DFT results

Q: What does r2SCAN linear response give for cuprokalininite (CuCr2S4) (transition: Curie)?
A: The TC^MFA (linear response) is 446 K, the Curie-Weiss temperature from linear response is 446 K and the width of the magnon spectrum calculated by linear response is 122 meV.
As measured, CuCr2S4 (Fd-3m) has a Curie-Weiss temperature of 390 K (spinel).